Calculated properties

Ziman's formula (on r2SCAN's electron-phonon coupling, with PBEsol's spin-orbit correction) gives PtAlGe in F-43m, #216 (spin-orbit: if heavy) a relative increase in electron-phonon resistivity with temperature at 300 K in r²SCAN (spin-orbit correction included, if any) of 0.363 % per K.
Ziman's formula (on r2SCAN's electron-phonon coupling, with PBEsol's spin-orbit correction) gives CsTi4Ge2Si2Te4 in Cmm2 (spin-orbit: if heavy) a relative increase in electron-phonon resistivity with temperature at 300 K in r²SCAN (spin-orbit correction included, if any) of 0.390 % per K.
Ziman's formula (on r2SCAN's electron-phonon coupling, with PBEsol's spin-orbit correction) gives WMo2Tc3Al in P4/mmm, #123 a relative increase in electron-phonon resistivity with temperature at 300 K in r²SCAN (spin-orbit correction included, if any) of 0.376 % per K.